Calculated properties

amorphous Ge14Ga8Te78 | r2SCAN+rVV10 (remark: a learned potential made the glass; this method failed its lab check; its conductivities tend to be low) | kAF (T = 600 K): 0.129 W m⁻¹ K⁻¹
MgAu₂In [Fm-3m] | DFT (r2SCAN) | per-atom electron population of the occupied Au(5d) states: 9.7 | centre of gravity of the occupied Au 5d states with respect to the Fermi energy: -5.15 eV | per-atom electron population of the occupied In(5s) states: 1.4 | centre of gravity of the occupied In 5s states with respect to the Fermi energy: -6.29 eV | per-atom electron population of the occupied In(5p) states: 2.9 | centre of gravity of the occupied In 5p states with respect to the Fermi energy: -3.87 eV
magnesium germanium nitride (MgGeN₂) [Cm], cobalt-for-magnesium substitution, 2a position, fractional coordinates 0, 0, 0, equilibrated with the crystal's decomposition phases | r2SCAN with HSE06 band edges (remark: further charges may be stable) | defect formation energy of the +2 charge state for EF at the valence band edge: 0.85 eV | defect formation energy of the +1 charge state for EF at the valence band edge: 0.66 eV | defect formation energy of the 0 charge state for EF at the valence band edge: 1.62 eV | defect formation energy of the -1 charge state for EF at the valence band edge: 5.06 eV
NaFeI₄ [I-4] | DFT (r2SCAN) (remark: not the ground state) | largest atomic spin magnetic moment: 3.790 Bohr magnetons
W₂Si [Fddd], aluminum-for-silicon substitution, substituted fraction x = 1/12 | hybrid DFT (HSE06) | density of states within about 0.4 eV of the Fermi energy: 0.369 states/eV per atom
Cs₃AcF₆ [P2₁/c] | DFT (r2SCAN) | electronic dielectric permittivity εel (r2SCAN meta-GGA): 2.12
Zr₃VFe₄ [P4/mmm] | DFT (r2SCAN) (remark: metallic, and in good metals electrons carry most of the heat) | ratio of bulk to shear moduli (K/G): 2.09 | longitudinal speed of sound: 4.95 km s⁻¹ | shear sound velocity: 2.68 km s⁻¹ | average elastic wave velocity vm: 2.99 km s⁻¹ | characteristic Debye temperature Θ: 355 K | minimum lattice contribution to the thermal conductivity: 0.91 W m⁻¹ K⁻¹
CaHI₂ [C2/m] | r2SCAN+rVV10 | Bader partial charge averaged over Ca sites: 1.53 e | Bader partial charge averaged over H sites: -0.02 e | Bader partial charge averaged over I sites: -0.75 e
glassy Ga₁₅Ge₂₀Se₆₅ | r2SCAN+rVV10 (remark: a learned potential made the glass; its conductivities tend to be high) | glass-limit thermal conductivity at 300 K from Cahill's formula: 0.31 W m⁻¹ K⁻¹ | glass-limit thermal conductivity from Cahill's formula for T ≫ ΘD: 0.31 W m⁻¹ K⁻¹ | longitudinal wave velocity: 2.51 km s⁻¹ | transverse speed of sound: 1.39 km s⁻¹
yttrium dioxymonocyanamide (Y₂O₂(CN₂)) [P-3m1] | DFT (r2SCAN) | rms vibrational amplitude of yttrium in the c direction at 298 K: 0.069 Å | Y RMS displacement ⊥ c at 298 K: 0.070 Å | rms vibrational amplitude of carbon in the c direction at 298 K: 0.073 Å | C RMS displacement ⊥ c at 298 K: 0.089 Å | rms vibrational amplitude of oxygen in the c direction at 298 K: 0.080 Å | O RMS displacement ⊥ c at 298 K: 0.079 Å
CoNi₆Zn₃ [P2₁/m] | DFT (r2SCAN) | zz component of the Co electric-field-gradient tensor in its principal axis system: 1.11 ×10²¹ V/m² | asymmetry parameter of the electric field gradient at Co: 0.79 | magnitude of the Co quadrupole coupling constant: 11.3 MHz | highest Co NQR frequency: 2.25 MHz
iron monosilicide (FeSi) [P2₁/c] | DFT (r2SCAN) | magnetic moment: 0.0 μB per atom; vs experiment: FeSi (phase not stated): saturation moment per atom = 0.1 μB (5 K, disordered alloy, per Fe atom, magnetisation measurements)
BaMn2O4 [Pbcm] | r2SCAN+U (remark: without LO-TO splitting) | highest-frequency Γ mode without LO–TO splitting: 703 cm-1
chalcopyrite ZnGeSb₂ | HSE06 with spin–orbit coupling | intrinsic σ/τ at 300 K: 0.00011 ×10¹⁸ per Ω m s | intrinsic σ/τ at 600 K: 0.041 ×10¹⁸ per Ω m s | intrinsic σ/τ at 900 K: 0.41 ×10¹⁸ per Ω m s
Ba₂ScLiO₄ [P4/mmm] | r2SCAN+D3(BJ)-ATM | lowest ω_opt(Γ) (< 0 if imaginary): 74.34 cm-1 | ε∞ (isotropic average): 3.944 | directionally averaged long-wavelength refractive index: 1.986 | signed birefringence (nε − nω): -0.113
Y₆Cu₂N [P2₁/c] | DFT (r2SCAN) | Bader partial charge averaged over Y sites: 1.31 e | Bader partial charge averaged over Cu sites: -2.62 e | Bader partial charge averaged over N sites: -2.06 e
AgPtH₂Cl₈ [C2/m] | r2SCAN+rVV10 | per-atom electron population of the occupied Ag(4d) states: 9.5 | mean energy of the filled silver 4d states measured from the valence band edge: -3.34 eV | per-atom electron population of the occupied Pt(5d) states: 8.0 | mean energy of the filled platinum 5d states measured from the valence band edge: -3.87 eV | per-atom electron population of the occupied H(1s) states: 0.4 | mean energy of the filled hydrogen 1s states measured from the valence band edge: -5.35 eV
Y4Sb3Se [R-3m], (01-18) surface | DFT (r2SCAN) | work function: 3.5 eV
BaBeSiO₄ [Cm], electrons as charge carriers | HSE06 with spin–orbit coupling | Seebeck coefficient at 900 K and a carrier concentration of 1e+18 cm⁻³: -546 uV/K | Seebeck coefficient at 900 K and a carrier concentration of 1e+19 cm⁻³: -349 uV/K | Seebeck coefficient at 900 K and a carrier concentration of 1e+20 cm⁻³: -165 uV/K
Ca5P3 [I4/mcm] | r2SCAN+rVV10 | number of interstitial electrons per formula unit: 0.41
perovskite calcium metaplumbate | r2SCAN shifted to the HSE06 gap | real part of the refractive index for E ∥ a at 589 nm: 2.56 | refractive index along the b axis at 589 nm: 2.76 | n (E ∥ c, λ = 589 nm): 2.52
Tb₅As₄S [I4/m] | DFT (r2SCAN) | B0: 86 GPa
Cs₂RbOCl [Cmcm] | r2SCAN with spin–orbit coupling | valence-band spin-splitting energy: 0.00 meV | spin-splitting coefficient αVB: 0.00 eV Å | spin-orbit-induced spin splitting in the conduction band: 0.00 meV | conduction-band spin-splitting coefficient α: 0.00 eV Å
PbPd2O4 [I41/a] | DFT (r2SCAN) | unscreened free-carrier plasma energy ħω_p: 2.36 eV | minimum unscreened ħω_p over polarizations: 1.66 eV | absorptance averaged over the solar spectrum in the opaque limit: 63 % | visible light transmittance of a 10 nm film: 34 % | spectral width of the indefinite-permittivity range: 0.00 eV | average interband contribution to Im(ε) in the 800–2500 nm range: 4.2
AmCmZr2O7 [Imma] | DFT (r2SCAN) | Am local moment: -5.40 Bohr magnetons | site-projected magnetic moment of curium: 6.38 Bohr magnetons
Bi2PdF8 [C2/m] | r2SCAN+rVV10 | hull distance: 61 meV/atom | energy of cohesion: 3.78 eV atom⁻¹ | ρ: 7.91 g/cm3 | E_form (SOC): -2.162 eV atom⁻¹
Ti₂NiP₅ [Pnma] | DFT (r2SCAN) | calculated bandgap: 0.0 eV
Zr3Mg on amorphous ZrO2 | DFT (r2SCAN) (remark: a learned potential made the glass) | separated-electrode WF: 3.503 eV | W_sep (unrelaxed): 3.021 J m-2
BiIn5S2Te7 [Cm], on the lattice of BiSb5S2Te7 | HISS | calculated smallest valence-to-conduction band gap at the same k-point: 0.996 eV
CdAlSbTe [R3m], promethium-for-cadmium substitution | r2SCAN+rVV10 with HSE06 band edges (remark: further charges may be stable; 4f levels left out) | (+/-) CTL above the VBM: 1.61 eV | (+/-) CTL below the CBM: 0.17 eV
LaTe₂S [Cmcm], 2D sheet, 2 ML | rVV10 (remark: doubtful) | cleaving energy: 0.6 J m-2
Ca₃Cu₂Ge₄ [C2/m] | DFT (r2SCAN) | per-atom electron population of the occupied Cu(3d) states: 9.8 | centre of gravity of the occupied Cu 3d states with respect to the Fermi energy: -3.29 eV | per-atom electron population of the occupied Ge(4s) states: 1.5 | centre of gravity of the occupied Ge 4s states with respect to the Fermi energy: -8.65 eV | per-atom electron population of the occupied Ge(4p) states: 3.5 | centre of gravity of the occupied Ge 4p states with respect to the Fermi energy: -2.57 eV